At the r2SCAN + spin-orbit coupling level, TeO₃ (space group Pna2₁, orthorhombic) shows a valence spin splitting of 1 meV and a conduction spin splitting of 0.00 meV. At the r2SCAN + spin-orbit coupling level, the lithium iridium lead hydride LiIrPbH₆ (space group F-43m, cubic) shows a valence spin splitting of 40 meV, a valence spin splitting coefficient α of 0.14 eV Å, a conduction spin splitting of 21 meV and a conduction spin splitting coefficient α of 0.41 eV Å. At the r2SCAN + spin-orbit coupling level, the silver mercury protactinium bromide AgHg₂PaBr₆ (space group P-3m1, trigonal) shows a valence spin splitting of 0.00 meV, a valence spin splitting coefficient α of 0.00 eV Å, a conduction spin splitting of 0.00 meV and a conduction spin splitting coefficient α of 0.00 eV Å. According to r2SCAN + spin-orbit coupling, Sn₃GeS₆ (space group P2₁/m, monoclinic) has a valence spin splitting of 0.00 meV, a valence spin splitting coefficient α of 0.00 eV Å, a conduction spin splitting of 0.00 meV and a conduction spin splitting coefficient α of 0.00 eV Å.